When Hf2Zr2O (space group C2/m) is calculated with DFT-PBEsol, the volume of the unit cell (Z = 2) is 182.3 Å³.

When intermetallic Nb4W3 (space group No. 69) is calculated with PET-MAD-S 1.6 (machine-learned potential), the volume of the unit cell is 481.6 Å³ and the number of atoms in the cell is 28.

We ran r2SCAN+rVV10 on MgSO3·5H2O (space group No. 2) and found that its volume of the unit cell is 335.2 Å³ and its number of formula units Z is 2.

We ran DFT-r2SCAN on Ag3Zr2F14 (silver zirconium fluoride) (space group No. 2) and found that its volume of the unit cell is 283.1 Å³ and its number of atoms in the cell is 19.

When ordered Ge0.5Si0.5O2 (space group No. 5) is calculated with MACE-MPA-0 (machine-learned potential), the volume of the unit cell is 395.8 Å³ and the number of atoms in the cell is 24.

When In3GaN4 (indium gallium nitride) (space group No. 8) is calculated with DFT-HSE06, the volume of the unit cell is 229.9 Å³ and the number of formula units Z is 2.

When intermetallic TaPd2Ni (space group No. 123) is calculated with PET-OMat-S (machine-learned potential), the volume of the unit cell (4 atoms) is 58.57 Å³.

When half-Heusler RuTeZr is calculated with WC, the volume of the unit cell (Z = 4) is 249.2 Å³.

We ran DFT-PBE on AgGaSn (space group R3m) and found that its volume of the unit cell (hexagonal axes) is 197.5 Å³ and its number of formula units Z is 3.

We ran r2SCAN+rVV10 on arsenic telluride (As2Te3) (space group No. 14) and found that its volume of the unit cell is 631.4 Å³, its number of formula units Z is 4 and its volume per atom is 31.57 Å³.

When intermetallic CuInSn (space group No. 129) is calculated with PET-OMAD-S (machine-learned potential), the volume of the unit cell (6 atoms) is 126.2 Å³.

We ran DFT-r2SCAN on SSiY2 (space group No. 141) and found that its volume of the unit cell is 372.5 Å³ and its number of formula units Z is 4.

We ran PET-OMat-S (machine-learned potential) on intermetallic BaCuSn2 (space group No. 63) and found that its volume of the unit cell (16 atoms) is 447.2 Å³.

When FrKBr2 (francium potassium bromide) (space group No. 166) is calculated with DFT-r2SCAN, the volume of the unit cell (hexagonal axes, Z = 3) is 521.3 Å³.

When SeTeZn2 (space group No. 3) is calculated with DFT-PBEsol, the volume of the unit cell is 270.8 Å³ and the number of formula units Z is 3.

When Ba2BrInO3 (space group No. 129) is calculated with r2SCAN+rVV10, the volume of the unit cell is 277.9 Å³ and the number of formula units Z is 2.

We ran DFT-r2SCAN on Ru2Si (ruthenium silicide) (space group No. 225) and found that its volume of the unit cell (Z = 4) is 174.9 Å³ and its volume per atom is 14.58 Å³.

When FeSbTe (space group P21/c) is calculated with DFT-r2SCAN, the volume of the unit cell is 246.0 Å³ and the number of formula units Z is 4.

We ran DFT-HSE06 on Mg2HfSn3I14 (space group P1) and found that its volume of the unit cell is 903.2 Å³ and its number of atoms in the cell is 20.

We ran mBEEF on intermetallic YTi2Fe3 (space group No. 123) and found that its volume of the unit cell is 86.00 Å³ and its number of formula units Z is 1.

When AgCdIrH6 (silver cadmium iridium hydride) (space group No. 216) is calculated with DFT-PBEsol, the volume of the unit cell (36 atoms) is 321.9 Å³.

When intermetallic Sc6CoIr3Sn2 (space group No. 107) is calculated with DFT-HSE06 (remark: doubtful), the volume of the unit cell (Z = 2) is 449.1 Å³.

When 1T-iron(II) iodide is calculated with vdW-DF3-opt2, the volume of the unit cell (3 atoms) is 89.07 Å³.

We ran DFT-r2SCAN on GaInPSb (space group No. 17) and found that its volume of the unit cell is 217.2 Å³, its number of formula units Z is 2 and its volume per atom is 27.15 Å³.